DFT results

Formula & Symmetry & Method & Remark & net magnetization [μB per atom] \\
\hline
HgK$_{2}$SiSe$_{4}$ & I-42m, #121 & r²SCAN+rVV10 & - & 0.0 \\
Be3B & P-3m1 & DFT (PBE) & - & 0.0 \\
ScMoFeB2 & Cmmm & r2SCAN meta-GGA & the magnetic order is undecided & 0.3 \\
ThMn$_{2}$PbO$_{6}$ & Pmc2$_{1}$, #26 & PBE+U & - & 0.8 \\
Hg$_{2}$PbSeS$_{2}$ & C2, #5 & HSE06+D3 & - & 0.0 \\
AuCu I & - & r2SCAN meta-GGA & - & 0.0 \\
AlGaAu$_{2}$Hf$_{2}$ & P-4m2, #115 & HSE06 hybrid DFT & - & 0.0 \\
GaRu$_{4}$W$_{2}$Sb & P4/mmm, #123 & r2SCAN meta-GGA & - & 0.1 \\